1. In3Ga2P2Sb3 in #5, under biaxial strain of -1.6% in the (010) plane: PBEsol strain energy 3.716 meV per atom, half-trace of the in-plane stress tensor (compression negative) -1.345 GPa
2. Ge5SnS5Te in P3m1, -3.6% biaxial strain in the (0001) plane, other dimensions held: LDA strain energy 16.86 meV per atom, half-trace of the in-plane stress tensor (compression negative) -3.240 GPa